r²SCAN run on Sr2Pd6Sn (C2/m, monoclinic) finished: bulk elastic modulus = 97 GPa
r²SCAN+rVV10 run on KMnTe2 (I-4m2, tetragonal) finished: bulk elastic modulus = 26 GPa
r²SCAN run on Y5IrCu4 (P4/mmm) finished: bulk elastic modulus = 82 GPa
r²SCAN run on ZrNi4Pd (F-43m) finished: bulk elastic modulus = 201 GPa
HSE run on SrAg2O2 (P-3m1) finished: bulk elastic modulus = 84 GPa
r²SCAN run on Sr4Co3O10 (P21/c) finished: bulk elastic modulus = 115 GPa
r²SCAN+rVV10 run on In4AsSe3 (I4/mmm, tetragonal) finished: bulk elastic modulus = 66 GPa
GAM run on GeSe2 (Fdd2, orthorhombic) finished: bulk elastic modulus = 17 GPa
PET-OMat-S (machine-learned potential) run on AuGePSe (R3m) finished: bulk elastic modulus = 59 GPa
r²SCAN run on Nd2Fe2Si2C (C2/m) finished: bulk elastic modulus = 92 GPa
r²SCAN run on HfZnPN (R-3m, rhombohedral) finished: bulk elastic modulus = 133 GPa
r²SCAN run on LaC8 (P6/mmm) finished: bulk elastic modulus = 183 GPa
r²SCAN run on Ag2BiGaS4 (Pmn21, orthorhombic) finished: bulk elastic modulus = 47 GPa
r²SCAN run on CoPtN (P4/mmm, tetragonal) finished: bulk elastic modulus = 235 GPa
r²SCAN run on PbCuAsO4 (P-1) finished: bulk elastic modulus = 32 GPa
r²SCAN run on Y2PdPt3Al2 (P3m1, trigonal) finished: bulk elastic modulus = 130 GPa
r²SCAN run on MgCu6Si2 (P4/mmm, tetragonal) finished: bulk elastic modulus = 126 GPa
r²SCAN run on Ba2Zn2BrF7 (P21/m) finished: bulk elastic modulus = 63 GPa
PET-MAD-S 1.6 (machine-learned potential) run on HfTi3Si2Ge2 (Pm, monoclinic) finished: bulk elastic modulus = 130 GPa
r²SCAN run on TlSb4F13 (I-4, tetragonal) finished: bulk elastic modulus = 22 GPa
r²SCAN run on Au3Sn2Ge2 (C2/m, monoclinic) finished: bulk elastic modulus = 74 GPa
r²SCAN+rVV10 run on CsPO2S (P-1, triclinic) finished: bulk elastic modulus = 19 GPa
r²SCAN run on V6NiGa (Pm-3, cubic) finished: bulk elastic modulus = 194 GPa
r²SCAN run on Sr2ZrPt7Ge3 (I-4m2, tetragonal) finished: bulk elastic modulus = 133 GPa